DFT results

Compound & Space group & Case & Theory & Result \\
\hline
orthorhombic Al1 B1 Fe2 O5 & Pbam & - & r2SCAN+U & ΔH$_f$ -2.4 eV/atom \\
ZnHfO3 & R3c & -0.75% uniaxial strain along [1-100] & DFT-r2SCAN & minimum optical phonon frequency ω$_{min}$ at the Γ point (imaginary modes negative) 81.96 1/cm; mean electronic dielectric constant ε$_∞$ 4.380; n$_{avg}$ (long-wavelength limit, mean over directions) 2.093 \\
KMgH2F & P4/mmm & - & DFT-r2SCAN & density-of-states mass of conduction electrons 0.46 mₑ; N$_C$ (300 K) 7.8e+18 cm^-3; energy difference between the first and second conduction bands 0.43 eV; m$_h$* 0.76 mₑ; DOS effective mass m*$_{DOS}$ (holes) 0.85 mₑ; 300 K effective density of valence-band states N$_V$ 2e+19 cm^-3 \\
monoclinic Cd2 Fe3 O8 & C2 & - & r2SCAN+SOC & net spin magnetization 0.15 T \\
rhombohedral Cs4 La3 S8 Y1 & R$\bar{3}$m & - & r2SCAN+rVV10 & ab-plane effective electron mass 0.59 mₑ; electron effective mass along [001] 0.66 mₑ \\
orthorhombic Y$_2$W$_3$O$_{12}$ (011) & - & terminated by O (out of 3 O), with O, WO, O, O, O, 2 O (out of 3 O) and O beneath, from the bulk band edges & DFT-r2SCAN & surface EA 3.6 eV \\
Fm-3m Mg2Sn(110) on C2/c LaNbO4(110) & - & - & r2SCAN+rVV10 & ideal work of separation (W$_{sep}$) 0.80 J/m2; d$_{min}$ (film–substrate) 2.00 angstrom; potential step due to the interface dipole 2.16 eV \\
tetragonal Cu2 Ga1 Ti2 & P4/mbm & - & DFT-r2SCAN & single-crystal elastic constant C11 210 GPa; single-crystal elastic constant C12 70.6 GPa; single-crystal elastic constant C13 129 GPa; single-crystal elastic constant C33 160 GPa; single-crystal elastic constant C44 94.1 GPa; single-crystal elastic constant C66 82.8 GPa \\